When Sc3Hf11C13 (space group R-3m) is calculated with r²SCAN (remark: the magnetic order is undecided), the magnetic moment is 0.85 μB per formula unit.
We ran PBEsol on the Dy-Cu-Ga compound Dy2CuGa (space group #123) (remark: not the ground state) and found that its magnetic moment is 9.43 μB per formula unit.
We ran r2SCAN+U+rVV10 on CsAg2MnCl6 (cesium silver manganese chloride) (space group #2) and found that its magnetic moment is 0.00 μB per formula unit.
When rocksalt magnesium selenide is calculated with r²SCAN, the magnetic moment is 0.00 μB per formula unit.
When CsHgBr2Cl (space group #123) is calculated with r2SCAN+rVV10, the magnetic moment is 0.00 μB per formula unit.
When the Mn-Co-Sn compound MnCo2Sn (space group #225) is calculated with r²SCAN, the magnetic moment is 5.22 μB per formula unit.
When Nd3Fe3Sc2O12 (neodymium iron scandium oxide) (space group #230) is calculated with r2SCAN+U (remark: 4f moments left out), the magnetic moment is 0.00 μB per formula unit.
When CoNi2Ga (space group P4/mmm) is calculated with LDA, the magnetic moment is 1.65 μB per formula unit.
When TiNiSb (titanium nickel antimonide) (space group #216) is calculated with RPBE, the magnetic moment is 0.00 μB per formula unit.
When Mn2SnN4 (manganese tin nitride) (space group #227) is calculated with r²SCAN, the magnetic moment is 0.00 μB per formula unit.
We ran r²SCAN on RuSbAs (space group #31) and found that its magnetic moment is 0.00 μB per formula unit.
We ran r²SCAN on the Y-Co-Zn compound Y2Co2Zn (space group #127) and found that its magnetic moment is 0.00 μB per formula unit.
We ran r²SCAN on Na4B2O5 (space group #15) and found that its magnetic moment is 0.00 μB per formula unit.
We ran r²SCAN on the La-Y-In compound La15Y4In (space group #123) and found that its magnetic moment is 0.00 μB per formula unit.
When the Th-Pd-Hg compound Th3Pd12Hg (space group #229) is calculated with r²SCAN, the magnetic moment is 0.00 μB per formula unit.
We ran r2SCAN+U on Cu6Mn9O20 (copper manganese oxide) (space group #12) and found that its magnetic moment is 29.00 μB per formula unit.